## calcium diselenite (space group Pbca), lithium interstitial defect (Liᵢ), at the defect's most favorable μ limit
r2SCAN with HSE06 band edges results
remark: further charges may be stable
formation energy (charge +1, Fermi level at VBM): -0.95 eV